Calculated properties

intermetallic W3Co3Pt2 (Pmm2) / r²SCAN-L (remark: another spin order may be lower) / net moment: 4.70 μB/formula unit
Ru2Al2Ge (ruthenium aluminum germanide) (I4/mmm) / DFT-r2SCAN / magnetic moment: 0.00 μB/formula unit
NiSnNb2O8 (nickel tin niobium oxide) (C2/m) / PBE+U (remark: another spin order may be lower) / magnetic moment: 2.00 μB per formula unit
UNI (P4/nmm) / vdW-DF2 / net magnetic moment: 2.00 μB per formula unit
AgBSe2 (I-42d) / DFT-HSE06 / magnetic moment: 0.00 μB per formula unit
Li2SiF6 (P321) / DFT-r2SCAN / total magnetic moment: 0.00 μB/formula unit
Ni3Pt13Cu2 (Cmmm) / DFT-r2SCAN (remark: the magnetic order is undecided) / total magnetic moment: 5.43 μB/formula unit
CoPdPt2O6 (cobalt palladium platinum oxide) (Cmmm) / r²SCAN+U / total spin moment per formula unit: 0.00 μB
MnSbSe4 (P2/m) / r²SCAN+rVV10 / total magnetic moment: 2.74 μB per formula unit
LiCa2CuSb4 (I-4m2) / r²SCAN+rVV10 / net magnetisation per formula unit: 0.00 Bohr magnetons
Y2O3 (yttrium oxide) (Pbcn) / DFT-r2SCAN / magnetic moment: 0.00 μB/formula unit
intermetallic CoPtNi6 (Pmm2) / DFT-PBEsol (remark: another spin order may be lower) / total magnetic moment: 6.04 μB per formula unit
TiRhCoPb (F-43m) / WC (remark: not the ground state) / total spin moment: 1.72 μB per formula unit
intermetallic SmPt6In (P4/mmm) / DFT-r2SCAN (remark: 4f moments left out) / magnetic moment per formula unit: 0.00 μB
YCr4C4 (yttrium chromium carbide) (I4/m) / DFT-r2SCAN / magnetic moment per formula unit: 3.58 μB
intermetallic MnFe3Pt4 (I4/mmm) / DFT-PBE (remark: not the ground state) / magnetic moment: 13.72 μB/formula unit
Ni9Ge2Si (P4/mmm) / DFT-r2SCAN (remark: the magnetic order is undecided) / magnetic moment: 0.31 μB per formula unit
MnRu2O6 (P-31m) / r²SCAN+U / total magnetic moment: 1.00 μB per formula unit
TiCrP8 (titanium chromium phosphide) (C2) / DFT-HSE06 (remark: doubtful) / total magnetic moment per formula unit: 0.06 μB
Ca5Mn4O10 (calcium manganese oxide) (C2) / r²SCAN+U / magnetic moment: 0.00 μB per formula unit
intermetallic V2Co3 (I4/mmm) / DFT (LDA) (remark: doubtful; another spin order may be lower) / magnetic moment: 1.61 μB per formula unit
hexagonal MnPtGa (P6_3/mmc) / DFT-r2SCAN / net magnetisation per formula unit: 4.1 Bohr magnetons
intermetallic W2Co (P4_2/mnm) / DFT-r2SCAN / net moment: 1.63 μB/formula unit
intermetallic Ti2Os (P-3m1) / DFT-r2SCAN / magnetic moment: 0.00 μB/formula unit